DFT results

## AgGa2 (P-3m1)
r²SCAN results
reflectivity (450 nm): 81 %
reflectivity (550 nm): 77 %
reflectivity (633 nm): 77 %
reflectivity (650 nm): 77 %

## Sr2Ag4Zn5 (Fmmm)
r²SCAN results
reflectivity (450 nm): 62 %
reflectivity (550 nm): 66 %
reflectivity (633 nm): 66 %
reflectivity (650 nm): 67 %

## Zr2Pd4Al3 (C2/m)
r²SCAN results
reflectivity (450 nm): 43 %
reflectivity (550 nm): 42 %
reflectivity (633 nm): 48 %
reflectivity (650 nm): 48 %

## La2GaSe (Cmcm)
r2SCAN+rVV10 results
reflectivity (450 nm): 38 %
reflectivity (550 nm): 42 %
reflectivity (633 nm): 41 %
reflectivity (650 nm): 41 %

## LaMgPd4Al2 (R-3m)
r²SCAN results
reflectivity (450 nm): 48 %
reflectivity (550 nm): 60 %
reflectivity (633 nm): 72 %
reflectivity (650 nm): 73 %

## LaRhGa5 (P4/mmm)
r²SCAN results
reflectivity (450 nm): 57 %
reflectivity (550 nm): 61 %
reflectivity (633 nm): 61 %
reflectivity (650 nm): 61 %

## YAl4 (Imma)
r²SCAN results
reflectivity (450 nm): 68 %
reflectivity (550 nm): 66 %
reflectivity (633 nm): 67 %
reflectivity (650 nm): 67 %

## TiRh4Zn2Si (P4/mmm)
r²SCAN results
reflectivity (450 nm): 54 %
reflectivity (550 nm): 53 %
reflectivity (633 nm): 49 %
reflectivity (650 nm): 49 %

## La3AgZn3 (Imm2)
r²SCAN results
reflectivity (450 nm): 61 %
reflectivity (550 nm): 67 %
reflectivity (633 nm): 67 %
reflectivity (650 nm): 68 %

## Mg3Pt2Zn4 (P-3m1)
r²SCAN results
reflectivity (450 nm): 43 %
reflectivity (550 nm): 44 %
reflectivity (633 nm): 77 %
reflectivity (650 nm): 80 %

## Pd4Pt5Al4 (I4/m)
r²SCAN results
reflectivity (450 nm): 54 %
reflectivity (550 nm): 59 %
reflectivity (633 nm): 62 %
reflectivity (650 nm): 63 %

## MoPt2Ag (P4/mmm)
r²SCAN results
reflectivity (450 nm): 62 %
reflectivity (550 nm): 60 %
reflectivity (633 nm): 60 %
reflectivity (650 nm): 61 %

## CaNiAs2 (I-4m2)
r²SCAN results
reflectivity (450 nm): 43 %
reflectivity (550 nm): 42 %
reflectivity (633 nm): 38 %
reflectivity (650 nm): 36 %

## Y2Pt3GeSi4 (P-4m2)
r²SCAN results
reflectivity (450 nm): 50 %
reflectivity (550 nm): 52 %
reflectivity (633 nm): 52 %
reflectivity (650 nm): 51 %

## Ca3Cu6Ga5 (Immm)
r²SCAN results
reflectivity (450 nm): 53 %
reflectivity (550 nm): 63 %
reflectivity (633 nm): 64 %
reflectivity (650 nm): 65 %

## Sc5GaS4 (I4/m)
r²SCAN results
reflectivity (450 nm): 38 %
reflectivity (550 nm): 45 %
reflectivity (633 nm): 46 %
reflectivity (650 nm): 46 %

## BaCoSi2 (R-3m)
r²SCAN results
reflectivity (450 nm): 32 %
reflectivity (550 nm): 37 %
reflectivity (633 nm): 41 %
reflectivity (650 nm): 43 %

## La3Rh3Ga (Cmcm)
r²SCAN results
reflectivity (450 nm): 50 %
reflectivity (550 nm): 51 %
reflectivity (633 nm): 52 %
reflectivity (650 nm): 53 %

## YRh3In2 (P-3m1)
r²SCAN results
reflectivity (450 nm): 46 %
reflectivity (550 nm): 48 %
reflectivity (633 nm): 47 %
reflectivity (650 nm): 48 %

## LaPdZn3 (Cmcm)
r²SCAN results
reflectivity (450 nm): 59 %
reflectivity (550 nm): 66 %
reflectivity (633 nm): 65 %
reflectivity (650 nm): 65 %

## Sc3HfGeSi7 (Pmm2)
r²SCAN results
reflectivity (450 nm): 48 %
reflectivity (550 nm): 54 %
reflectivity (633 nm): 56 %
reflectivity (650 nm): 56 %